Q: What does r2SCAN+rVV10 with HSE06 band edges give for the point defect Te_As in LaAs2 (lanthanum diarsenide) (space group P2_1/c) (Wyckoff site 4e at 0.46, 0.15, 0.67, growth conditions giving the lowest defect formation energy)?
A: The formation energy (charge +1, Fermi level at VBM) is 0.60 eV, the formation energy (charge 0, Fermi level at VBM) is 0.86 eV and the formation energy (charge -1, Fermi level at VBM) is 1.11 eV.